DFT results

| formula | symmetry | case | functional | remark | result |
|---|---|---|---|---|---|
| Sn2PbSiO8 | Cmmm | keeping the Sn2GeSiO8 lattice | HSE06 | - | calculated E_g^dir 3.235 eV |
| L10 NiFe | P4/mmm | Nb_Ni, 1 in every 16 substituted | BEEF-vdW | doubtful: it includes the strain energy of another functional's geometry | substitution energy 0.6 eV |
| CaMn3Cl8 | R-3m | - | r²SCAN+U+rVV10 | - | distance to the convex hull 20 meV/atom; ρ 2.82 g/cm³ |
| Y3Ga5ZrO14 | P321 | - | r2SCAN | - | maximum clamped-ion Pockels coefficient 0.56 pm/V |
| ordered Cd0.5Zn0.5Se | P3m1 | - | r²SCAN+rVV10 and r²SCAN | - | effective LO phonon energy ħω_LO 28 meV |
| Sc4CoGe8 | Pmm2 | - | r2SCAN | - | Drude plasma energy ħΩ_p 3.74 eV; rms Fermi velocity ⟨v_F²⟩^(1/2) 4.74 ×10⁵ m/s; ρ_0 × λ 17.7 ×10⁻¹⁶ Ω m²; smallest principal plasma frequency 2.18 eV; ω_p,max 4.57 eV; product of resistivity and electron mean free path along the most favourable axis 11.9 ×10⁻¹⁶ Ω m² |
| C24H12B2N4S4 | P-1 | - | r²SCAN+rVV10 | - | valence-band separation E_v1 − E_v2 0.19 eV |
| CaGe2NbO7 | C2 | - | r2SCAN | - | C11 238 GPa; C12 99.0 GPa; C13 106 GPa; C22 164 GPa; C23 122 GPa; C33 185 GPa |
| MnFeAl2 | I4/mmm | - | r2SCAN | - | average volume of manganese atoms by Bader partitioning 14.7 Å3; average volume of iron atoms by Bader partitioning 16.6 Å3; average volume of aluminum atoms by Bader partitioning 11.1 Å3 |
| Zr3CoB7 | Cmcm | - | r2SCAN | - | electric field gradient V_zz at Co 4.61 ×10²¹ V/m²; electric field gradient asymmetry η at the cobalt nucleus 0.53; abs(C_Q) for Co 46.9 MHz; maximum cobalt nuclear quadrupole resonance (NQR) frequency 9.75 MHz |
| C15 TaV2 | Fd-3m | -2% uniaxial strain along [110] | PBEsol | - | lowest zone-centre optic mode frequency (negative when imaginary) 155.5 cm^-1 |
| W2Rh9Pt | P4/mmm | - | r2SCAN | - | small-sphere absorption in water over the 400–700 nm range 7.0 μm²/μm³; small-sphere absorption in water over the 700–1350 nm range 2.2 μm²/μm³ |
| Mg8Au3Sn2 | Cmmm | - | r2SCAN | - | per-atom electron population of the occupied Au(5d) states 9.8; DOS-weighted average of E − E_F over occupied Au 5d states -5.09 eV; per-atom electron population of the occupied Sn(5s) states 1.8; DOS-weighted average of E − E_F over occupied Sn 5s states -7.49 eV; per-atom electron population of the occupied Sn(5p) states 4.4; DOS-weighted average of E − E_F over occupied Sn 5p states -2.18 eV |
| aluminum orthoarsenate | P3121 | temperature: 300 K | r2SCAN | - | median group velocity of heat-carrying phonons along the direction of lowest thermal conductivity 1.9 km s⁻¹; median relaxation time of heat-carrying phonons along the lowest-κ direction 9.0 ps |
| C14 Laves phase ScTc2 | - | - | r2SCAN | - | unscreened plasma energy of the conduction electrons 4.39 eV; lowest bare plasma energy over all polarisations 4.33 eV; lowest plasmon energy 10.36 eV; Q_LSP (−ε′/ε″) at 633 nm 0.27; fraction of incident sunlight absorbed by an opaque specimen 33 %; VLT (10 nm film) 16 % |
| VAu | P4/mmm | - | PBEsol+DMFT | - | largest long-lived d-shell local moment in the paramagnetic state 1.064 Bohr magnetons; largest instantaneous d-electron local moment 2.245 Bohr magnetons; mass enhancement m*/m 1.993 |
| Ca2TiIr4Ge3 | P-4m2 | - | r2SCAN | - | ρλ product along the least favorable axis 69.4 ×10⁻¹⁶ Ω m² |
| NbS3 | P21/m | - | r²SCAN+rVV10 | - | ρλ product along the least favorable axis 85.7 ×10⁻¹⁶ Ω m² |
| ZrNi4Al | F-43m | - | r2SCAN | - | formation energy -0.5 eV/atom |
| MgAg(100) (Pm-3m) grown on TiSi(210) (Pnma) | - | - | r²SCAN+rVV10 | - | work of separation per unit area 1.90 J m⁻²; shortest interatomic distance across the interface 2.43 Å; Φ(MgAg) − Φ(TiSi) -0.219 eV |
| Mn2GaGe | I4mm | - | PBEsol | - | stiffness matrix element C12 64.67 GPa; stiffness matrix element C13 109.1 GPa; stiffness matrix element C33 309.7 GPa; stiffness matrix element C44 103.8 GPa; max. atomic spin moment m_s 0.354 Bohr magnetons; isotropic Poisson ratio (VRH) 0.238 |
| Sc3Al5O12 | Ia-3d | - | r2SCAN | - | hydrostatic pressure coefficient of the energy gap 12.0 meV/GPa; calculated hydrostatic deformation potential of the gap (dE_g/dlnV) -2.33 eV; bulk modulus B 194 GPa |
| CsPbBr3(100) (Pm-3m)/InN(11-20) (P63mc) stack | - | - | r²SCAN+rVV10 with HSE06 band edges | - | ΔE_v (CsPbBr3 relative to InN) 0.866 eV |
| W4Rh | R-3m | - | MACE-MPA-0 (machine-learned potential) | - | bulk modulus B 261 GPa |
| magnesium tin nitride | I-42d | C_N | r²SCAN with HSE06 band edges | - | ZPL for capture of a valence-band hole (initial charge state -1) 1.78 eV; relaxation energy E_rel (hole capture, initial charge -1) 0.42 eV; mean energy of the phonons coupled to hole capture by a centre of charge -1 51 meV; Huang–Rhys factor S (lower bound, hole capture, q = -1) 8.3; crossing-point barrier for nonradiative multiphonon hole capture by the center in charge state -1 1.07 eV; peak emission energy E_em for hole capture at charge -1 (if radiative) 1.35 eV |
| TaMoSi | P-62m | - | r2SCAN | - | mean atomic volume 15 Å³/atom |
| CsK2Sc(PO4)2 | P-3m1 | holes in the valence band | HSE06+SOC | - | peak relaxation-time-normalized power factor at 300 K 24 ×10¹⁰ W/(m K² s); peak relaxation-time-normalized power factor at 600 K 30 ×10¹⁰ W/(m K² s); peak relaxation-time-normalized power factor at 900 K 29 ×10¹⁰ W/(m K² s) |
| GaAlO3 | Pmn21 | - | SevenNet-0 (machine-learned potential) | - | formation energy -2.4 eV/atom |
| La2GeO4Se | Pbcm | - | r2SCAN | - | hole effective mass along the b axis 0.37 m_e; a-axis hole effective mass 7.2 m_e |
| alpha-titanium carbosilicide | - | C 1s level, reference: graphite, in space group 194 | r2SCAN | - | binding energy below the Fermi energy 281.75 eV; XPS binding energy shift -2.65 eV; initial-state term of the binding energy shift ΔE_B -1.38 eV; BE shift due to core-hole screening -1.27 eV |
| Rb3Mn2Br7 | I4/mmm | - | r²SCAN+U+rVV10 | - | formation energy -1.6 eV/atom |
| C18H19N | C2 | - | r²SCAN+rVV10 | - | CBM effective mass 11.00 m_e |